Simulation summary

With r²SCAN, we obtain for Os₃Bi deposited on ZrO₂ (remark: a learned potential made the glass) a work function of the parted electrode of 4.022 eV and a unrelaxed work of separation of 0.340 J/m². Calculations on Rh₃Ti deposited on ZrO₂ with r²SCAN (remark: a learned potential made the glass) yield a work function of the parted electrode of 4.338 eV and a unrelaxed work of separation of 2.418 J/m². With r²SCAN, we obtain for crystalline V₃Mo deposited on ZrO₂, with 4.5 interfacial O atoms per nm² (remark: a learned potential made the glass) a work function of the parted electrode of 5.132 eV and a unrelaxed work of separation of 3.576 J/m². With r²SCAN, we obtain for crystalline Ti₃Pt deposited on Al₂O₃, with 4.5 interfacial O atoms per nm² (remark: a learned potential made the glass) a work function of the parted electrode of 3.916 eV and a unrelaxed work of separation of 3.037 J/m². Calculations on Mg₃Ni deposited on Al₂O₃ with r²SCAN (remark: a learned potential made the glass) yield a work function of the parted electrode of 3.386 eV. With r²SCAN, we obtain for crystalline ReZr on amorphous Al2O3 with 2 O/nm² between them (remark: a learned potential made the glass) a work function of the parted electrode of 3.704 eV and a unrelaxed work of separation of 3.312 J/m². With r²SCAN, we obtain for largely disordered HfLa deposited on ZrO₂, with 2 interfacial O atoms per nm² (remark: a learned potential made the glass) a work function of the parted electrode of 2.792 eV and a unrelaxed work of separation of 3.807 J/m². Calculations on crystalline MoC deposited on Al₂O₃, with 2 interfacial O atoms per nm² with r²SCAN (remark: a learned potential made the glass) yield a work function of the parted electrode of 5.033 eV and a unrelaxed work of separation of 2.374 J/m². Calculations on crystalline Ru₃Os deposited on Al₂O₃, with 4.5 interfacial O atoms per nm² with r²SCAN (remark: a learned potential made the glass) yield a work function of the parted electrode of 5.672 eV and a unrelaxed work of separation of 1.480 J/m².